First-principles data

Task: estimate the r2SCAN+D3(BJ) result for trigonal Ca₂In₂Se₅ (space group P3̄m1).
Answer: unit cell volume (9 atoms) 255.6 Å³ and volume per atom 28.40 Å³